According to PBEsol, PdAuSnBi [P3m1, trigonal] has a unit cell volume of 89.44 Å³ and a number of atoms in the cell of 4.
At the LDA level, Cu shows a unit-cell volume (4 atoms) of 43.29 Å³.
At the r2SCAN level, NdTiSbO$_{6}$ [P-1, triclinic] shows a unit-cell volume (36 atoms) of 475.9 Å³.
At the PET-MAD-S 1.6 (machine-learned potential) level, ZnAl$_{2}$O$_{4}$ spinel [Fd-3m, cubic] shows a conventional cell volume (Z = 8) of 527.2 Å³.
At the r2SCAN level, MgNiO$_{2}$ [C2/m, monoclinic] shows a conventional cell volume (24 atoms) of 219.1 Å³.
At the PBEsol level, Ti$_{2}$Si [I4/mcm, tetragonal] shows a volume of the conventional unit cell of 181.5 Å³ and a number of atoms in the cell of 12.
According to HSE06, CsRb$_{3}$Hg$_{4}$ [P1, triclinic] has a unit-cell volume of 380.6 Å³ and a number of formula units Z of 1.
At the HSE06+D3(BJ) level, InSbS$_{3}$ [Cmc2$_{1}$, orthorhombic] shows a unit-cell volume (20 atoms) of 450.8 Å³.
At the MACE-MPA-0 (machine-learned potential) level, LaRh$_{3}$B [Pm-3m, cubic] shows a cell volume of 78.45 Å³ and a number of atoms in the cell of 5.
At the rVV10 level, SbOF [Pna2$_{1}$, orthorhombic] shows a unit cell volume of 204.5 Å³ and a number of formula units Z of 4.
At the r2SCAN level, MgWN2 [P63/mmc] shows a unit cell volume (8 atoms) of 77.28 Å³.
At the PBEsol level, CaNiZnAl$_{2}$ [I4mm, tetragonal] shows a cell volume V of 176.2 Å³, a number of atoms in the cell of 10 and a volume per atom of 17.62 Å³.
According to PBE, Ge3C [P-4m2] has a cell volume of 70.38 Å³ and a number of atoms in the cell of 4.
At the PBEsol level, rock-salt ZrC [Fm-3m] shows a unit cell volume of 101.7 Å³, a number of formula units Z of 4 and a volume per atom of 12.71 Å³.
At the PET-OMat-S (machine-learned potential) level, TiW$_{3}$ [Cmcm, orthorhombic] shows a cell volume V (16 atoms) of 256.7 Å³.
At the PET-MAD-S 1.6 (machine-learned potential) level, MgAgZn$_{2}$ [I4/mmm, tetragonal] shows a unit-cell volume of 127.7 Å³ and a number of atoms in the cell of 8.
At the r2SCAN level, KMn2S2 [I4/mmm] shows a conventional cell volume (10 atoms) of 181.0 Å³ and a volume per atom of 18.10 Å³.
According to MS1, Nb$_{2}$TaIrO$_{8}$ [Imm2, orthorhombic] has a cell volume V (24 atoms) of 278.2 Å³.
According to HSE06, YbPt$_{2}$Si$_{2}$ [I4/mmm, tetragonal] has a unit cell volume (10 atoms) of 173.1 Å³.
According to AM05, Cs$_{4}$Ge(P$_{2}$Se$_{6}$)$_{2}$ [Pca2$_{1}$, orthorhombic] (remark: it relaxed far from the starting structure) has a unit cell volume (Z = 4) of 2981 Å³.
According to r2SCAN, MoIrCo$_{2}$ [Amm2, orthorhombic] has a unit cell volume (16 atoms) of 203.1 Å³.
At the r2SCAN level, VW$_{3}$ [Fm-3m, cubic] shows a unit cell volume of 243.5 Å³ and a number of formula units Z of 4.
According to r2SCAN, HgCaC$_{4}$N$_{4}$S$_{4}$ [I-4, tetragonal] (remark: doubtful: two programs disagree under PBEsol) has a unit cell volume (28 atoms) of 565.8 Å³.
At the vdW-DF level, ordered PbZr$_{0.5}$Ti$_{0.5}$O$_{3}$ [Fm-3m, cubic] shows a conventional cell volume (40 atoms) of 559.4 Å³ and a volume per atom of 13.99 Å³.